Compound & Symmetry & Functional & Real part ε$_{1}$ of the complex permittivity for 633 nm light & ε″(633 nm) \\
\hline
Ge$_{3}$Ir$_{6}$SiSr & P$\bar{6}$m2 & r²SCAN & 5.6 & 22 \\
Ga$_{12}$InZn$_{6}$ & R$\bar{3}$m & r²SCAN & -44 & 22 \\
Pd2SbTe2 & C2/m & r²SCAN & -13 & 21 \\
Ga$_{5}$RhRu$_{4}$ & P4/mmm & r²SCAN & 1.6 & 7.0 \\
AuLa$_{2}$PdPt & P2$_{1}$/m & r²SCAN & 2.0 & 15 \\
Ni$_{2}$PdTi & P4/mmm & r²SCAN & -0.68 & 45 \\
IrAl3 & P42/mnm & r²SCAN & 12 & 24 \\
AgAlMg$_{2}$ & Pmmm & r²SCAN & -34 & 22 \\
Ca2Ir2In3 & C2/m & r²SCAN & -2.7 & 13 \\
La3Ti2N6 & I4/mmm & r²SCAN & 11 & 5.3 \\
Mg2Pd3Ga2 & C2/m & r²SCAN & -14 & 13 \\
Co$_{2}$Hf$_{2}$Ta & Immm & r²SCAN & -1.8 & 26 \\
hexagonal Pt$_{3}$Zr & - & r²SCAN & 17 & 31 \\
BaCu$_{4}$S$_{4}$ & I4/m & r²SCAN & 1.9 & 1.2 \\